* Te2SeSO8 [Cm]: r2SCAN mean distance from S to its 3 nearest neighbours 1.548 Å, mean distance from Se to its 3 nearest neighbours 1.719 Å